Simulation summary

Formula & Space group & Case & Method & Result & lab value \\
\hline
trigonal Bi$_{2}$Mg$_{2}$Sr & P$\bar{3}$m1, No. 164 & uniaxial strain ε = +1.2% along [11$\bar{2}$0] & DFT (LDA) & cell volume per atom 30.6 A^3/atom & - \\
ordered PtSe$_{0.5}$Te$_{0.5}$ & - & sheet, bilayer, 180° twist, Se on top of Te & PBE+D3(BJ) & unit cell dimension a 3.886 Å; avg. NN distance r$_{NN}$ 2.531 Å; thickness between the outermost atoms 10.62 Å; vertical separation of the two layer centers 6.731 Å & - \\
rutile tin dioxide & P4$_{2}$/mnm, No. 136 & +0.75% biaxial strain parallel to (001) & DFT-PBEsol & lowest q = 0 optical phonon frequency ν$_{opt}$ (minus sign if imaginary) 103.1 1/cm; κ$_{l}$,avg (300 K) 36.68 W/m-K; κ$_{L}$ (⊥ c, 300 K) 29.95 W/m-K; lattice thermal conductivity κ$_{L}$ along c at 300 K 50.15 W/m-K; direction-averaged lattice contribution to the thermal conductivity at 300 K with every element isotopically pure 38.69 W/m-K & unstrained SnO2 (P42/mnm): thermal conductivity = 0.302 W/(cm K), or 30.2 W/(m K) (ceramic, 310.5 K, 98 wt% SnO2, bulk density 6.56 g/cm3); unstrained SnO2 (rutile, P42/mnm): thermal conductivity = 55 W/(m K) (in the basal plane); unstrained SnO2 (tetragonal, P42/mnm): thermal conductivity = 51.4 W/(m K) (single crystal, along c, 298 K, laser flash) \\
chalcopyrite lithium indium diselenide & - & - & r2SCANh & theoretical direct band gap 2.69 eV; density 4.44 g/cm3; formation energy with respect to competing phases -77 meV atom⁻¹ & LiInSe2 (orthorhombic, Pna21): band gap = 2.86 eV (direct), density = 4.47 g/cm³ \\
Si2GeSn & P-4m2 & -1.5% biaxial strain in the (001) plane & B3PW91 & theoretical E$_{g}$ 1.24 eV & - \\
Rb2InGaH4 & Pmma & - & DFT (r2SCAN) & magnetic moment per atom 0.00 μ_B/atom & - \\
tetragonal Zn$_{4}$BAsO$_{4}$ & I$\bar{4}$, No. 82 & - & hybrid DFT (HSE06) & theoretical E$_{g}$ 1.84 eV & - \\
Sr2CdO2Cl2 & C2/m & - & DFT (r2SCAN) & density 4.27 g/cm3; formation energy with respect to competing phases 25 meV atom⁻¹; cohesive energy E$_{c}$ 4.29 eV/atom & - \\
defect chalcopyrite zinc aluminum selenide & - & - & r2SCAN+rVV10 & magnetic moment per atom 0.00 μ_B/atom & - \\
trigonal TiSi$_{3}$O$_{8}$ & P3$_{2}$21, No. 154 & - & hybrid DFT (HSE06) & theoretical direct band gap 6.34 eV; density 2.44 g/cm3; formation energy with respect to competing phases 32 meV atom⁻¹ & - \\
tetragonal ordered Mg$_{0.2}$Hg$_{0.4}$Cd$_{0.4}$Te & I$\bar{4}$m2, No. 119 & - & DFT (r2SCAN) & magnetic moment per atom 0.00 μ_B/atom & - \\
rhombohedral TaScMn$_{2}$O$_{6}$ & R3, No. 146 & - & DFT (r2SCAN) & largest atomic magnetic moment 4.11 Bohr magnetons; magnetisation μ$_{0M}$ 0.00 T; energy of the lowest non-ferromagnetic order relative to the ferromagnetic state -42 meV per magnetic atom & - \\